When Ir2PtNiAl4 (P4mm) is calculated with r2SCAN meta-GGA, the unit cell volume (Z = 1) is 106.1 Å³. When CaMgOS (Pmmm) is calculated with MACE-MPA-0 (machine-learned potential), the volume of the conventional unit cell (Z = 1) is 73.41 Å³. We ran CHGNet 0.3.0 (machine-learned potential) on InAlP2 (P3m1) and found that its unit cell volume is 92.39 Å³ and its number of atoms in the cell is 4. When La3Mn5SnO14 (P321) is calculated with PBE+U, the volume of the conventional unit cell (Z = 1) is 323.8 Å³. When Hf4CO (Pmmm) is calculated with GGA-PBEsol, the unit cell volume is 371.5 Å³ and the number of formula units Z is 4. We ran MACE-MPA-0 (machine-learned potential) on TaSbO5 (I4mm) and found that its unit-cell volume (14 atoms) is 265.6 Å³. When MoMn4Ir (F-43m) is calculated with r2SCAN meta-GGA, the volume of the conventional unit cell (24 atoms) is 306.0 Å³. We ran PET-OMAD-S (machine-learned potential) on Ta3In (P4/mmm) and found that its volume of the conventional unit cell (4 atoms) is 73.58 Å³. We ran r2SCAN meta-GGA on TlLi2Sb (Fm-3m) and found that its conventional cell volume (Z = 4) is 348.2 Å³. We ran PET-OMat-S (machine-learned potential) on delafossite LaCuO2 (R-3m) and found that its conventional cell volume (hexagonal axes) is 219.2 Å³, its number of formula units Z is 3 and its volume per atom is 18.27 Å³. When NZP-type RbTi2(PO4)3 is calculated with GGA-PBE, the volume of the unit cell (hexagonal axes, Z = 6) is 1468 Å³. When Y3Cu2Pd2Ga4 (Cm) is calculated with r2SCAN meta-GGA, the volume of the conventional unit cell (22 atoms) is 405.2 Å³. We ran PET-OMat-S (machine-learned potential) on Ga8N5P3 (P3m1) and found that its unit cell volume (Z = 1) is 237.3 Å³. When HfZr2Pd (P4/mmm) is calculated with DFT-LDA, the unit-cell volume (4 atoms) is 76.84 Å³. When B2 MnNi is calculated with r2SCAN meta-GGA, the unit-cell volume is 24.92 Å³, the number of atoms in the cell is 2 and the volume per atom is 12.46 Å³. We ran PET-MAD-S 1.6 (machine-learned potential) on W (Pm-3n) and found that its unit cell volume (8 atoms) is 129.4 Å³ and its volume per atom is 16.17 Å³. We ran PBE+D3(BJ) on In3GaSe2S2 (P3m1) and found that its unit cell volume is 213.2 Å³ and its number of formula units Z is 1. When Pa3Si (P63/mmc) is calculated with r2SCAN meta-GGA, the unit cell volume (8 atoms) is 174.3 Å³. When Ti2NbMoN2 (P4mm) is calculated with SevenNet-l3i5 (machine-learned potential) (remark: doubtful: it relaxed to a cell whose proportions differ from the given one's by over 8%), the unit cell volume (6 atoms) is 73.51 Å³. We ran DFT-LDA on quartz (silicon dioxide) (P3221) and found that its cell volume V is 104.5 Å³ and its number of formula units Z is 3. When CaGaSi (Imma) is calculated with HSE06 hybrid DFT, the unit-cell volume is 233.0 Å³ and the number of formula units Z is 4. We ran r2SCAN+rVV10 on (Se2S6)(I2) (C2/c) and found that its volume of the unit cell is 1255 Å³ and its number of atoms in the cell is 40. We ran r2SCAN meta-GGA on Ti3Nb2Mn5 (C2/m) and found that its unit cell volume (40 atoms) is 602.8 Å³ and its volume per atom is 15.07 Å³. We ran r2SCAN+rVV10 on osmium oxypentafluoride (Pnma) and found that its unit cell volume is 365.4 Å³ and its number of atoms in the cell is 28. When La3O3Se (R-3) is calculated with r2SCAN meta-GGA, the volume of the unit cell (hexagonal axes, 42 atoms) is 921.9 Å³. When Ga5N2Sb3 (Cm) is calculated with GGA-PBEsol, the cell volume V is 405.2 Å³ and the number of formula units Z is 2. When La2Sn (P63/mmc) is calculated with r2SCAN meta-GGA, the unit cell volume (6 atoms) is 193.4 Å³ and the volume per atom is 32.23 Å³. We ran DFT-LDA on SrYZn2Ga2 (P-3m1) and found that its volume of the conventional unit cell is 125.3 Å³, its number of atoms in the cell is 6 and its volume per atom is 20.88 Å³. When LiScS2 (I41/amd) is calculated with r2SCAN meta-GGA, the unit cell volume (Z = 4) is 284.2 Å³. When Ge3C (P-4m2) is calculated with GGA-PBEsol, the volume of the unit cell is 67.30 Å³, the number of atoms in the cell is 4 and the volume per atom is 16.83 Å³. When LiBi2VO6 (R3) is calculated with r2SCAN meta-GGA, the unit cell volume (hexagonal axes, Z = 3) is 373.2 Å³. When Mg3ZnSe4 (P-43m) is calculated with GGA-PBEsol, the conventional cell volume is 201.5 Å³, the number of formula units Z is 1 and the volume per atom is 25.19 Å³.